Within r2SCAN meta-GGA, Sn2O (No. 74) is found to have a magnetic moment of 0.00 μB/formula unit.
SrZnNiO3 (No. 11) was studied in r2SCAN+U, where its total spin moment equals 0.00 μB per formula unit.
Within r2SCAN meta-GGA, Ba24PoTe15O72 (No. 156) is found to have a total spin moment per formula unit of 0.00 μB.
TaH (P6222) was studied in r2SCAN meta-GGA, where its total magnetic moment equals 0.00 μB per formula unit.
Within r2SCAN meta-GGA, K8Ni2Mo3O16 (C2) (remark: the magnetic order is undecided) is found to have a net magnetic moment of 2.00 μB per formula unit.
Within r2SCAN+U, CoV3Sb2(PO4)6 (P1) is found to have a magnetic moment of 8.00 μB per formula unit.
Na2CuF4 (No. 14) was studied in DFT (PBE), where its total spin moment per formula unit equals 0.00 μB.
Within r2SCAN+rVV10, K3Mo2O7Br (No. 194) is found to have a total magnetic moment of 0.00 μB/formula unit.
La3FeO (No. 221) was studied in r2SCAN meta-GGA (remark: other calculations of this phase find no net moment), where its net moment equals 2.85 μB/formula unit.
Within r2SCANh, calcite LuBO3 (No. 167) is found to have a total spin moment of 0.00 μB/formula unit.
Cs2PuBr3Cl3 (No. 1) was studied in r2SCAN meta-GGA (remark: another spin order may be lower), where its total spin moment equals 4.00 μB/formula unit.
Within r2SCAN meta-GGA, Sc4ZrIn (No. 47) is found to have a total magnetic moment of 0.99 μB per formula unit.
Ni2MnGa (Fm-3m) was studied in DFT (PBE), where its total magnetic moment per formula unit equals 4.02 μB.
Within r2SCAN meta-GGA, Ru3Au5 (No. 123) (remark: the magnetic order is undecided) is found to have a magnetic moment per formula unit of 1.64 μB.
CoPd2Sb (No. 164) was studied in DFT (PBE), where its total magnetic moment per formula unit equals 0.00 Bohr magnetons.
CaPdO2 (No. 123) was studied in r2SCAN+rVV10, where its net magnetisation equals 0.00 μB per formula unit.